{"formula": "AgF6Sr2", "sg": "Cmce, orthorhombic", "xc": "r²SCAN", "root-mean-square displacement of Ag along one axis at 0 K [angstrom]": 0.040, "root-mean-square displacement of Sr along one axis at 0 K [angstrom]": 0.040, "root-mean-square displacement of F along one axis at 0 K [angstrom]": 0.067}